Calculated properties

Task: estimate the r2SCAN + SOC result for Be2Sn2As3P [C2] (remark: The undoped crystal's own electrons and holes change the coefficient by 10 μV/K or more up to 10¹⁸ per cm³ at 900 K, and the second set's often at heavier doping and lower temperature too. Those values hang on the gap, and on giving electrons and holes the same relaxation time. r2SCAN usually makes a gap too narrow. HSE06 gives these bands a gap of 1.26 eV).
Answer: thermopower S (undoped, T = 600 K) -17 μV K⁻¹ and thermopower S (undoped, T = 900 K) -1 μV K⁻¹

Q: What does SevenNet-0 (machine-learned potential) give for Ag3AlIn2Te6 [C2]?
A: The wavenumber of the lowest-lying optical phonon at the Brillouin zone centre (negative if imaginary) is 33.52 cm⁻¹.

Q: What does r2SCAN+rVV10 give for C14H12S6 [C2/c]?
A: The me* is 7.00 m0.

Task: estimate the r2SCAN + SOC result for CrFeRu2 [P4/mmm].
Answer: chromium orbital moment m_orb for S ∥ c -0.006 μB and local orbital moment on Cr for spin quantisation along the a axis -0.004 μB

Task: estimate the r2SCAN result for Ca5SnS6 [C2/m] (at 300 K).
Answer: cubic anharmonicity of the forces at classical thermal amplitudes as a percentage of the harmonic term 18 and percentage of the inverse lifetime of heat-carrying phonons due to four-phonon collisions 14

Q: What does r2SCAN give for Cs4AgAuF [P2_1/m]?
A: The ⟨V_Bader⟩(Cs) is 50.1 Å^3, the ⟨V_Bader⟩(Ag) is 67.3 Å^3, the ⟨V_Bader⟩(Au) is 58.2 Å^3 and the ⟨V_Bader⟩(F) is 20.0 Å^3.

Q: What does r2SCAN+U give for the silicon–tungsten anti-site defect pair in WSi2O6 [C2/c] (charge: 0)?
A: The defect formation energy E_form of a closely spaced antisite pair is 2.21 eV.

Task: estimate the r2SCAN result for KBe2B2O4(BO3) [Pmn2_1].
Answer: minimum B–O interatomic distance 1.32 Å, minimum Be–O interatomic distance 1.57 Å and minimum K–O interatomic distance 2.73 Å

Q: What does r2SCAN+rVV10 give for La2BiSb [R-3m]?
A: The ratio of absorption cross-section to particle volume for a small sphere suspended in water at wavelengths of 400 to 700 nm is 11 μm²/μm³ and the ratio of absorption cross-section to particle volume for a small sphere suspended in water at wavelengths of 700 to 1350 nm is 4.8 μm²/μm³.

Q: What does r2SCAN give for Ni6AlB3 [Cmc2_1]?
A: The volume is 9.5 A^3/atom.

Task: estimate the r2SCAN result for Ta6Mo3Ir [P2_1/m].
Answer: mean atoms-in-molecules (AIM) charge on Ta 0.57 e, mean atoms-in-molecules (AIM) charge on Mo -0.55 e and mean atoms-in-molecules (AIM) charge on Ir -1.78 e

Q: What does PBEsol give for orthorhombic MnCoGe?
A: The majority-spin plasma energy is 2.3 eV, the majority-spin density of states at the Fermi level is 0.18 per eV per atom, the majority-spin electron–phonon coupling constant λ is 0.16, the majority-spin transport electron-phonon coupling constant is 0.17, the ωp for minority-spin electrons is 1.4 eV and the minority-spin electronic density of states N_↓(EF) is 0.36 per eV per atom.

Q: What does HSE06 give for CeScSi [I4/mmm] (-3% biaxial strain in the (001) plane, other dimensions held)?
A: The calculated band gap Eg is 0.00 eV.

Q: What does r2SCAN give for HfZnGa [P63/mmc]?
A: The density of states at the Fermi level is 0.31 per eV per atom.

Task: estimate the r2SCAN result for Ta4W2Mo3 [P-3m1].
Answer: lattice parameter a 4.539 Å, c-axis length 8.371 Å, density ρ 15.34 g/cm3, ⟨dNN⟩ 2.734 Å and minimum interatomic distance 2.695 Å

Task: estimate the r2SCAN+rVV10 result for the 2D heterostructure GaGeTe/ZrNCl.
Answer: adhesion energy 12.12 meV/Å^2, vertical distance between the layers 3.628 Å and interface dipole energy 0.06 eV

Task: estimate the r2SCAN result for Li2GeS3 [Imm2].
Answer: reciprocal of the direction-averaged inverse hole effective mass 1.076 m0

Q: What does r2SCAN+rVV10 give for CoSiTe4 [P4/mmm]?
A: The volume is 25.5 A^3/atom.

Q: What does r2SCAN on a learned potential's paths give for interstitial Cu diffusion in famatinite Cu3SbS4 (path: the easiest)?
A: The diffusion energy barrier is 0.20 eV.

Q: What does r2SCAN give for Li8Bi2PdO10 [C2/m] (remark: without LO-TO splitting)?
A: The highest phonon wavenumber at q = 0 (without LO–TO splitting) is 648 cm⁻¹.

Q: What does HSE06 give for ScZrTaO6 [P-31c]?
A: The me* is 1.28 m0.

Task: estimate the r2SCAN+rVV10 result for non-crystalline Sn0.73W0.16In0.11O2.105 (remark: a learned potential made the glass).
Answer: density ρ 6.642 g/cm3, modulus of elasticity in tension 119.841 GPa, mean cation coordination number 5.826, mean bond length ⟨d⟩ 2.048 Å and formation energy relative to the pure elements -1.835 eV atom⁻¹

Task: estimate the r2SCAN result for Mn2CoB2 [Cmmm].
Answer: Mn magnetic moment 2.71 μB, Co magnetic moment 1.74 μB and B magnetic moment -0.11 μB

Q: What does r2SCAN with HSE06 band edges give for O substituting for P in Cu4SnP10 [R3m] (Wyckoff position 9b at (0.16, 0.84, 0.83), most favourable chemical potential limit for the defect) (remark: further charges may be stable)?
A: The formation energy ΔEf with the Fermi level at the center of the bandgap is 2.02 eV.

Q: What does r2SCAN give for Sr3CuRhO6 (11-1) [C2/c] (Sr-terminated, with Sr and 2 O beneath)?
A: The direction-averaged surface stress (tensile positive) is 1.0 N/m.

Q: What does r2SCAN give for V5Fe4Co [P4/mmm]?
A: The E_f is -0.06 eV atom⁻¹.

Task: estimate the r2SCAN with HSE06 band edges result for interstitial O in scheelite-type LaAsO4.
Answer: (1+/2+) CTL above the VBM 1.18 eV, (1+/2+) CTL below the CBM 5.09 eV, (0/1+) CTL above the VBM 1.34 eV, (0/1+) CTL below the CBM 4.94 eV, (2−/0) CTL above the VBM 3.12 eV and (2−/0) CTL below the CBM 3.15 eV

Task: estimate the rev-vdW-DF2 result for InGa3N2Sb2 (010) [Cm] (9.5 Å thick).
Answer: surface ionisation energy 4.76 eV

Task: estimate the r2SCAN+rVV10 result for C11H18O3S2 [P21].
Answer: ⟨V_Bader⟩(C) 7.7 Å^3, ⟨V_Bader⟩(H) 6.5 Å^3, ⟨V_Bader⟩(O) 14.1 Å^3 and ⟨V_Bader⟩(S) 25.8 Å^3

Q: What does OFR2 give for TiRh2Si [Fmmm]?
A: The calculated band gap Eg is 0.00 eV.

Task: estimate the HSE06 result for delafossite AgScO2 [R-3m].
Answer: calculated direct gap Eg^dir 4.16 eV, density ρ 5.54 g/cm3 and signed distance to the hull of all other phases (positive above) -28 meV atom⁻¹

Task: estimate the r2SCAN result for SmZn2 [Imma].
Answer: interband contribution to ε2 at 3 eV 9.4 and interband contribution to ε2 at 5 eV 7.8